Computed values

With the study of adsorption in BEEF-vdW (on RPBE's structures), we obtain for the (001) surface of IrCu (P4/nmm) a spread of the adsorption energy of H over BEEF-vdW's ensemble of 0.13 eV, a spread of the adsorption energy of CO over BEEF-vdW's ensemble of 0.13 eV and a spread of the adsorption energy of H less that of CO over BEEF-vdW's ensemble of 0.06 eV.